r2SCAN predicts that monoclinic Nb5PbSe8 (C2/m) has a C44 of 23.7 GPa, a C55 of 45.0 GPa, a C66 of 28.9 GPa, a C15 of 2.5 GPa, a C25 of 3.9 GPa and a C35 of 12.4 GPa.
r2SCAN predicts that a (10-10)-oriented surface of hexagonal AlSc2 (P63/mmc) (terminated by ScAl over 2 Sc) has a γ_surf of 1.54 J m-2.
r2SCAN gives HfTi2Rh (Immm) a formation energy of -0.48 eV per atom.
r2SCAN gives Ho6Co2Al (Immm) a volume of 23.8 A^3/atom.